Compound & Space group & Method & Result \\
\hline
Al4Ge2RuSc2 & I4/mmm & DFT (r2SCAN) & imaginary part of the interband dielectric function at 3 eV 14; imaginary part of the interband dielectric function at 5 eV 11 \\
Pd2Sb3Sr2 & Cmcm & r²SCAN+rVV10 & imaginary part of the interband dielectric function at 3 eV 8.6; imaginary part of the interband dielectric function at 5 eV 6.7 \\
Ga2Y3Zn3 & Cmcm & DFT (r2SCAN) & imaginary part of the interband dielectric function at 3 eV 11; imaginary part of the interband dielectric function at 5 eV 9.1 \\
Cu6La2P3 & P-62m & DFT (r2SCAN) & imaginary part of the interband dielectric function at 0.5 eV 48; imaginary part of the interband dielectric function at 0.75 eV 17; imaginary part of the interband dielectric function at 1 eV 13; imaginary part of the interband dielectric function at 1.25 eV 16; imaginary part of the interband dielectric function at 1.5 eV 16; imaginary part of the interband dielectric function at 2 eV 14 \\
Co4HfSc & F-43m & DFT (r2SCAN) & imaginary part of the interband dielectric function at 0.5 eV 49; imaginary part of the interband dielectric function at 0.75 eV 52; imaginary part of the interband dielectric function at 1 eV 48; imaginary part of the interband dielectric function at 1.25 eV 43; imaginary part of the interband dielectric function at 1.5 eV 35; imaginary part of the interband dielectric function at 2 eV 28 \\
Pd2TiZn & I4/mmm & DFT (r2SCAN) & imaginary part of the interband dielectric function at 0.5 eV 56; imaginary part of the interband dielectric function at 0.75 eV 36; imaginary part of the interband dielectric function at 1 eV 30; imaginary part of the interband dielectric function at 1.25 eV 30; imaginary part of the interband dielectric function at 1.5 eV 29; imaginary part of the interband dielectric function at 2 eV 24 \\
MoNb4Si3 & I4/mcm & DFT (r2SCAN) & imaginary part of the interband dielectric function at 0.5 eV 68; imaginary part of the interband dielectric function at 0.75 eV 48; imaginary part of the interband dielectric function at 1 eV 43; imaginary part of the interband dielectric function at 1.25 eV 34; imaginary part of the interband dielectric function at 1.5 eV 39; imaginary part of the interband dielectric function at 2 eV 25 \\
Ta3As & I-4 & DFT (r2SCAN) & imaginary part of the interband dielectric function at 3 eV 18; imaginary part of the interband dielectric function at 5 eV 11 \\